* Zn<sub>4</sub>O(AsO<sub>4</sub>)<sub>2</sub> (#14), Cl<sub>O</sub>, 4e site (0.49, 0.17, 0.01): r2SCAN with HSE06 band edges trap level E<sub>t</sub> − E<sub>v</sub> (+/-) 3.50 eV
* α-quartz silicon(IV) oxide (#154), F<sub>i</sub>: HSE06 (remark: F_i(+1) can rearrange into a lower defect; F_i can rearrange into a lower defect) trap level E<sub>t</sub> − E<sub>v</sub> (+/0) 0.88 eV, trap depth E<sub>c</sub> − E<sub>t</sub> (+/0) 6.90 eV